DFT results

r2SCAN gives rhombohedral HgZrO3 in R-3c a magnetic moment of 0.00 μB/formula unit. r²SCANh predicts that tetragonal Cu2InAlS4 in I-4 has a magnetic moment per formula unit of 0.00 μB.